DFT results

According to r2SCAN, Ta4VWMn2 (space group P4/mmm) (2 + 2 superlattice) has a V/N of 15.3 Å³ per atom.
According to r²SCAN+rVV10 shifted to the HSE06 gap, Sb2Te5 (space group C2/m) has a b-axis refractive index at 589 nm of 4.98, a RI (λ = 589 nm, ⊥ ab plane) of 4.75 and a refractive index n along [100] at λ = 589 nm of 4.93.
At the r²SCAN+rVV10 level, Mn7Ga2O6 (space group C2/m) shows a net magnetic moment μ of 1.86 μB per atom.
At the DD-r²SCANH with spin-orbit coupling level, Hf2(CN2)N2 (space group P-3m1) shows a DD-r²SCANH E_g(min. direct) − E_g(fundamental) of 0.33 eV.
At the r²SCAN+rVV10 level, the AuSn4(010) [Ccce]/PdS(001) [P42/m] interface shows a minimum atom–atom distance between film and substrate of 2.51 Å and an interface dipole Δ of -0.95 eV.
At the r²SCAN shifted to the HSE06 gap level, Tm3CuO6 (space group P-1) shows a n_∞ of 2.20, an ε_∞ of 4.83, a n(589 nm) of 2.39, a long-wavelength refractive-index anisotropy of 0.435, a birefringence Δn at 589 nm of 0.638 and a direct absorption edge (α = 1 μm⁻¹) of 2.47 eV.
At the r2SCAN level, FeGa (space group R-3m) shows a L* (CIELAB colour) of 82, an a* value of 0.00, a yellowness (b*) of 7 and a chroma (C*_ab) of 7.
According to r²SCAN+rVV10, CdGa2SnAs4 (space group I-42m) (T = 600 K) has a frequency at 50% cumulative lattice thermal conductivity of 37 cm-1 and a frequency at 90% cumulative lattice thermal conductivity of 108 cm-1.
At the r2SCAN level, Sc7Sn3 (space group Immm) shows a compression modulus of 73 GPa.
According to r2SCAN, CuZnGa4 (space group I4/mcm) has a DOS(E_F) of 0.24 per eV per atom.
At the r2SCAN level, YScHf2P4 (space group P2/m) shows a d_NN(Hf–P) of 2.61 Å, a d_NN(Sc–P) of 2.69 Å and a d_NN(Y–P) of 2.74 Å.
According to PBEsol, HfCuZn (space group P-6m2) has a V/N of 15.3 Å³ per atom.
According to r2SCAN, Ba2SrOs3O12 (space group R-3m) has a mean Bader basin volume V_Bader of Ba of 24.0 Å³, a mean Bader basin volume V_Bader of Sr of 16.2 Å³, a mean Bader basin volume V_Bader of Os of 10.2 Å³ and a mean Bader basin volume V_Bader of O of 13.1 Å³.
At the r2SCAN level, SrAg2Si2 (space group I4/mmm) shows a first moment of the normalized strontium partial phonon density of states of 121 cm-1, a first moment of the normalized silver partial phonon density of states of 93 cm-1 and a first moment of the normalized silicon partial phonon density of states of 254 cm-1.
According to r2SCAN, a (010) slab of InAl3N4 (space group Pmn21) has a surface energy σ of 1.97 J/m^2.
According to r²SCAN+rVV10, C15H11BrF3NO2S (space group P21) has an electric field gradient V_zz at N of -13.5 ×10²¹ V/m², a quadrupole asymmetry parameter for nitrogen of 0.69, a magnitude of C_Q(N) of 6.65 MHz, a maximum nitrogen nuclear quadrupole resonance (NQR) frequency of 6.13 MHz, an electric field gradient V_zz at S of 17.1 ×10²¹ V/m² and a quadrupole asymmetry parameter for sulfur of 0.58.
At the r²SCAN+rVV10 level, Mn3VS4 (space group Pm-3m) (temperature: 300) (remark: without scattering by spins) shows a r2SCAN-BTE phonon thermal conductivity at 300 K, maximised over all directions of 9.39 W m⁻¹ K⁻¹, a mean κ_lat at 300 K with no phonon–isotope scattering (r2SCAN phonon BTE) of 9.40 W m⁻¹ K⁻¹, a r2SCAN phonon thermal conductivity in the a direction at 300 K from Boltzmann transport theory of 9.39 W m⁻¹ K⁻¹, a κ_L along b at 300 K (r2SCAN, phonon BTE) of 9.39 W m⁻¹ K⁻¹ and a r2SCAN BTE lattice thermal conductivity along c at 300 K of 9.39 W m⁻¹ K⁻¹.
At the r2SCAN level, ZnCo2O3(O2) (space group C2/m) shows a compression modulus of 129 GPa.
At the r²SCAN+rVV10 and r²SCAN level, CuInSe2 (space group I-42m) shows an elastic stiffness C11 of 41.7 GPa, an elastic stiffness C12 of 33.4 GPa, an elastic stiffness C13 of 16.0 GPa, an elastic stiffness C33 of 36.8 GPa, an elastic stiffness C44 of 7.6 GPa and an elastic stiffness C66 of 36.7 GPa.
According to r2SCAN, Cd3BeO4 (space group Pmn21) has an elastic stiffness C44 of 29.9 GPa, an elastic stiffness C55 of 32.5 GPa and an elastic stiffness C66 of 23.3 GPa.
At the MS0 level, MoGeSi (space group Cmmm) shows a DOS within ~0.2 eV of E_F of 0.093 states/eV per atom.
At the r2SCAN level, Al8SiO14 (space group Pmc21) (remark: signs depend on the cell's orientation) shows a second-order non-linear optical coefficient d32 of 0.16 pm/V, a second-order non-linear optical coefficient d31 of 0.15 pm/V and a second-order non-linear optical coefficient d33 of -0.09 pm/V.
At the r²SCAN+rVV10 level, the NaCl(100) [Fm-3m]/CoAl2O4(100) [Fd-3m] interface shows a minimum atom–atom distance between film and substrate of 2.13 Å and an interface dipole Δ of -2.22 eV.
At the r2SCAN level, Sc2Mo3Si4 (space group P21/c) shows a Sc-3d N(E_F) per eV per Sc atom of 0.23, a Mo-4d N(E_F) per eV per Mo atom of 0.62 and a Si-3p N(E_F) per eV per Si atom of 0.063.
According to r²SCAN+SOC, MgSnAsP (space group Cc) has an intrinsic thermopower along the most conductive direction at 900 K of -310 μV/K, a 900 K undoped thermopower along the axis of second-highest σ of -468 μV/K and a Seebeck coefficient α without doping (third most conductive axis, T = 900 K) of -530 μV/K.
According to Hartree-Fock, Al3P2As (space group I-4m2) (ε_biax = +1.5% in the (001) plane) has a V/N of 22.1 Å³ per atom.
According to r2SCAN, Nb3Co2Si (space group Fd-3m) has an elastic stiffness C11 of 271 GPa, an elastic stiffness C12 of 169 GPa and an elastic stiffness C44 of 69.3 GPa.
At the r2SCAN level, a (010) slab of VCoB3 (space group Cmcm) (terminated by Co over B) shows an outward relaxation of surface Co atoms relative to the slab center of -0.08 Å.
At the r²SCAN+U level, ZnCrTeO6 (space group P42nm) (temperature: 300) shows a four-phonon scattering fraction for heat-carrying modes at 300 K from the Boltzmann transport equation with r2SCAN+U of 3.7 %, a MFP above which phonons contribute half of κ_L at 300 K from the Boltzmann transport equation with r²SCAN+U of 30.7 nm and an increase in κ_L for isotopically pure versus natural material at 300 K in r2SCAN+U of 1.7 %.
At the r2SCAN level, La2RhGe (space group Amm2) shows a real part of the dielectric function at 633 nm of 1.3 and an absorptive part ε_2 of the complex permittivity for 633 nm light of 20.
According to r2SCAN, a neutral iridium vacancy in Mg2Ir3Sb (space group P-3m1) (2d (1/3, 2/3, z) with z = 0.66, Ir-rich chemical potentials) has a formation energy before geometry optimization of 0.14 eV and a Δμ_tot of 0.0 μB.
At the r2SCAN level, BiScO4 (space group P2/c) (at 600 K) shows a third- to second-order force ratio F_3/F_2 in percent at classical thermal displacements of 21, a 100 × τ_4ph⁻¹/τ_total⁻¹ for heat-carrying modes of 6 and a percentage of lattice thermal conductivity from wave-like tunnelling of 9.